First-principles data

Within r²SCAN+rVV10 and r²SCAN, ordered Ba0.5Sr0.5As (P-62m, no. 189) is found to have an α_e of 0.910, an E_b (electron polaron) of 19 meV, an electron-polaron mass m_pol of 0.36 m0, a Fröhlich α (holes) of 1.21, an E_b (hole polaron) of 25 meV and a polaron-renormalised hole mass of 0.88 m0.

Au2NiSc3Zn3 (P-62m, no. 189) was studied in r²SCAN (remark: metallic, and in good metals electrons carry most of the heat), where its ratio of bulk modulus to shear modulus equals 3.64, its longitudinal wave speed c_L equals 4.23 km s⁻¹, its shear wave velocity equals 1.90 km s⁻¹, its Debye velocity equals 2.14 km s⁻¹, its θ_Debye equals 246 K and its minimum lattice thermal conductivity κ_min equals 0.67 W m⁻¹ K⁻¹.

Within r²SCAN, AgBa4Ga3 (Pmm2, no. 25) is found to have a calculated band gap E_g of 0.00 eV.

Within r²SCAN+rVV10, Sr5In2Bi6 (Pbam) is found to have a cell volume per atom of 35.6 Å³/atom.

PaRuP (P-6m2) was studied in r²SCAN, where its reflectance trough wavelength equals 740 nm and its reflectivity at the dip wavelength equals 49 %.

NRh2Zr4 (Fd-3m, no. 227) was studied in r²SCAN, where its bulk modulus K equals 176 GPa.

FeIr2 (P-3m1) was studied in r²SCAN, where its C11 equals 521 GPa, its C12 equals 167 GPa, its C13 equals 165 GPa, its C33 equals 524 GPa, its C44 equals 106 GPa and its C14 equals -34.8 GPa.

Within r²SCAN, Na3CaAg8 (R3m) is found to have a resistivity ρ at 300 K of 8.3 uOhm cm.

Within r²SCAN+rVV10, CdF6Sn2 (P-1, no. 2) is found to have an energy above the convex hull of 3 meV atom⁻¹, an atomisation energy per atom of 3.98 eV atom⁻¹, a ρ of 5.44 g cm⁻³ and an E_form (SOC) of -2.463 eV atom⁻¹.

Within r²SCAN+U, MgCoF5 (P21/c) is found to have an energy separation to the next valence band of the same spin of 0.00 eV.

BiV (Pmma, no. 51) was studied in r²SCAN+rVV10, where its average net Bader charge per V atom equals 0.40 e and its average net Bader charge per Bi atom equals -0.40 e.

CuPd9V2 (P4/mmm, no. 123) was studied in r²SCAN, where its formation energy equals -0.22 eV atom⁻¹.